Calculations on a tellurium-on-silicon antisite (Te_Si) in Ag2CdSiTe4 (I-42m, tetragonal) (at the defect's most favorable μ limit) with r2SCAN+rVV10 with HSE06 band edges yield a defect formation energy ΔH_D,q (q = +2, E_F = E_V) of 1.47 eV, a defect formation energy ΔH_D,q (q = +1, E_F = E_V) of 1.23 eV, a defect formation energy ΔH_D,q (q = 0, E_F = E_V) of 1.38 eV, a defect formation energy ΔH_D,q (q = -1, E_F = E_V) of 2.38 eV and a defect formation energy ΔH_D,q (q = -2, E_F = E_V) of 3.58 eV.